DFT results

K2SrCu3F12 (space group #166)
functional: r2SCAN meta-GGA
magnetic moment: 0.00 μB per atom

Co5NiGe4 (space group #6)
functional: GGA-PBEsol
magnetic moment: 0.21 μB per atom

Cs3MoCl6 (space group #163)
functional: r2SCAN+U+rVV10
magnetic moment: 0.30 μB per atom

NiFeCr4S8 (space group #216)
functional: r2SCAN meta-GGA
magnetic moment: 0.43 μB per atom